First-principles data

r²SCAN run on Ti4Co5Cu in P4/mmm, No. 123 finished: log moment slope with log volume = 1.93, hydrostatic bulk modulus = 163 GPa
r²SCAN run on Ca3MnN4 in Pnma finished: log moment slope with log volume = 0.40
r²SCAN run on RhPt6Sn in P4/mmm, No. 123 finished: log moment slope with log volume = 3.00, hydrostatic bulk modulus = 236 GPa
r²SCAN+rVV10 run on VTe3 in P21/m, No. 11 finished: log moment slope with log volume = 0.48, hydrostatic bulk modulus = 20.0 GPa
r²SCAN run on ScCoNiSi2 in I-4m2, No. 119 finished: log moment slope with log volume = 1.88, hydrostatic bulk modulus = 152 GPa
r²SCAN run on Co9Si4B2 in I-42m, No. 121 finished: log moment slope with log volume = 1.31, hydrostatic bulk modulus = 238 GPa
r²SCAN+U run on Sr16V8O31 in P1 finished: log moment slope with log volume = 0.32, hydrostatic bulk modulus = 124 GPa
r²SCAN run on Ti2CoCu in P4/mmm, No. 123 finished: log moment slope with log volume = 1.28, hydrostatic bulk modulus = 149 GPa
r²SCAN run on Sc2Mn3Ni in C2/m, No. 12 finished: log moment slope with log volume = 1.10, hydrostatic bulk modulus = 76.9 GPa
r²SCAN run on SrCaCu2Ge2 in P-3m1, No. 164 finished: log moment slope with log volume = -10.7, hydrostatic bulk modulus = 54.2 GPa
r²SCAN run on Zr3TaMn8 in Cm, No. 8 finished: log moment slope with log volume = 1.51, hydrostatic bulk modulus = 82.9 GPa
r²SCAN run on Gd6Co2Al in Immm, No. 71 finished: log moment slope with log volume = 0.31, hydrostatic bulk modulus = 46.7 GPa